Simulation summary

We ran r²SCAN on the (10-10) face of CaCu5-type lanthanum pentanickel in P6/mmm, no. 191 and found that its surface energy is 1.84 J m-2.
We ran HLE17 on NaHS in Aem2 (on the lattice of AgHS) and found that its me* is 0.47 m_e.
We ran r²SCAN on BaIn in Cmmm, no. 65 and found that its closest In–In contact distance is 3.10 Å and its Ba–In nearest-neighbor distance is 3.66 Å.
When PdCu6Zn in P-6m2, no. 187 is calculated with r²SCAN, the mean atomic volume is 12.2 Å^3/atom.
When In0.5Al0.5N (alloy, wurtzite, P63mc) is measured, the optical gap is 2.56 eV (film, sputtered on sapphire, degenerate n-type 10^20-10^21 cm-3, Burstein-Moss shifted). When ordered In0.5Al0.5N in I-42d, no. 122 is calculated with HSE, the calculated VBM–CBM gap is 2.55 eV.
We ran r²SCAN on Sr6RhGa in Amm2, no. 38 and found that its ΔHf is -0.19 eV per atom.
When bismuth nickel manganese oxide in C2/c, no. 15 (at 600 K) is calculated with r2SCAN+U, the size of cubic forces relative to harmonic forces in per cent for classical thermal motion is 21, the percent 4-phonon contribution to τ⁻¹ of heat-carrying phonons is 22 and the coherence contribution to lattice thermal conductivity in percent is 43.
When ZrTaMnRu in P4mm, no. 99 is calculated with r²SCAN, the interband part of Im ε(ω) at a photon energy of 0.5 eV is 54, the interband part of Im ε(ω) at a photon energy of 0.75 eV is 23, the interband part of Im ε(ω) at a photon energy of 1 eV is 20, the interband part of Im ε(ω) at a photon energy of 1.25 eV is 20, the interband part of Im ε(ω) at a photon energy of 1.5 eV is 21 and the interband part of Im ε(ω) at a photon energy of 2 eV is 27.
We ran r²SCAN on ordered Ga0.25Al0.75N in Cm, no. 8 (remark: signs depend on the cell's orientation) and found that its r51 (ionic) is 0.93 pm/V, its r11 (ionic) is 0.64 pm/V, its r13 (ionic) is 0.81 pm/V, its r21 (ionic) is -0.65 pm/V, its r33 (ionic) is -0.47 pm/V and its r62 (ionic) is -0.43 pm/V.
We ran SevenNet-l3i5 (machine-learned potential) on Co2PtNi2Al5 in P4mm, no. 99 and found that its ΔHf is -0.72 eV per atom.
We ran r2SCAN+rVV10 on C10H4ClNO2S2 in Pnma, no. 62 and found that its occupation n_2p per C atom is 2.6, its DOS-weighted average of E − E_VBM over occupied C 2p states is -4.94 eV, its occupation n_1s per H atom is 0.7, its DOS-weighted average of E − E_VBM over occupied H 1s states is -5.25 eV, its occupation n_2p per O atom is 4.5 and its DOS-weighted average of E − E_VBM over occupied O 2p states is -3.59 eV.
We ran r²SCAN on BiMnS2Cl in Pnma, no. 62 and found that its Vzz at the Bi nucleus is -29.1 ×10²¹ V/m², its quadrupole asymmetry parameter for bismuth is 0.21, its size of the Bi NMR quadrupolar coupling CQ is 297 MHz, its highest NQR transition frequency for Bi is 49.4 MHz, its Vzz at the Mn nucleus is -3.05 ×10²¹ V/m² and its quadrupole asymmetry parameter for manganese is 0.51.
We ran r²SCAN on TlVF8 in Amm2 (+2% uniaxial strain along [001]) and found that its me* is 0.55 m_e.
When potassium cobalt formate in P6322, no. 182 is calculated with r2SCAN+U, the electron DOS effective mass is 17 m_e, the 300 K effective density of conduction-band states NC is 1.7e+21 per cm³, the energy distance to the next-lowest conduction band with the same spin orientation is 0.84 eV, the hole density-of-states effective mass is 31 m_e, the VB effective density of states at 300 K is 4.4e+21 per cm³ and the E(VB) − E(VB−1) in the spin channel of the valence-band maximum is 0.00 eV.
When La2NiAgZn in P21/m, no. 11 is calculated with r²SCAN, the Vzz at the Ni nucleus is 7.98 ×10²¹ V/m², the quadrupole asymmetry parameter for nickel is 0.38, the size of the Ni NMR quadrupolar coupling CQ is 31.2 MHz, the highest NQR transition frequency for Ni is 16.0 MHz, the Vzz at the Ag nucleus is 9.32 ×10²¹ V/m² and the quadrupole asymmetry parameter for silver is 0.18.
We ran r2SCAN+rVV10 on RbPtH2Cl8 in P-1, no. 2 and found that its me* is 4.10 m_e.
We ran r2SCAN+DMFT at 600 K with a fixed double counting on Mn2ZnN in Cmcm, no. 63 (double counting: fixed, bands: r2scan, kelvin: 600) and found that its magnetic-ion character at the poorer band edge in DMFT, set to 0 if gapless or if a wide band determines the gap is 0.00 % and its mean persistent Mn moment (DMFT) is 2.53 μ_B.
When valence-band holes in ordered WSe0.5S1.5 in Pm, no. 6 is calculated with r2SCAN + SOC (remark: The undoped crystal's own electrons and holes change the coefficient by 10 μV/K or more up to 10¹⁸ per cm³ at 900 K, and the second set's often at heavier doping and lower temperature too. Those values hang on the gap, and on giving electrons and holes the same relaxation time. r2SCAN usually makes a gap too narrow. HSE06 gives these bands a gap of 1.39 eV), the Seebeck coefficient α for a doping density of 1e+18/cm³ at 900 K is 544 μV/K, the Seebeck coefficient α for a doping density of 1e+19/cm³ at 900 K is 401 μV/K, the Seebeck coefficient α for a doping density of 1e+20/cm³ at 900 K is 214 μV/K and the Seebeck coefficient α for a doping density of 1e+21/cm³ at 900 K is 91 μV/K.
When A15 Ta3Au is calculated with r²SCAN, the occupation n_5d per Ta atom is 4.1, the centroid of the occupied Ta 5d PDOS (EF = 0) is -2.35 eV, the occupation n_5d per Au atom is 9.4 and the centroid of the occupied Au 5d PDOS (EF = 0) is -6.03 eV.
We ran r²SCAN on NH4FrF2 in Pnma, no. 62 and found that its VB1–VB2 splitting is 0.00 eV.
When La6UO12 in R-3, no. 148 (+1.5% biaxial strain in the (0001) plane) is calculated with GGA-PBEsol, the lowest q = 0 optical phonon frequency ν_opt (minus sign if imaginary) is 85.17 cm-1, the orientationally averaged electronic relative permittivity εr,∞ is 4.679, the polarization-averaged long-wavelength refractive index is 2.163 and the double refraction (ne − no) is -0.048.
We ran HSE on Zr4CN3 in Pm-3m and found that its mean atomic volume is 12.1 Å^3/atom.
We ran r2SCAN+U on orthorhombic La2CoO4 and found that its ΔHf is -3.03 eV per atom.
We ran r2SCAN+rVV10 on Pu3I7Cl in P3m1, no. 156 and found that its average QTAIM charge of Pu is 1.69 e, its average QTAIM charge of I is -0.62 e and its average QTAIM charge of Cl is -0.74 e.